First-principles data

## PdCaAs in P-6m2, #187
LAK results
cell volume (3 atoms): 65.96 Å³
volume per atom: 21.99 Å³

## As8Te9 in R-3m, #166
LDA results
conventional cell volume (hexagonal axes, 51 atoms): 1328 Å³
volume per atom: 26.04 Å³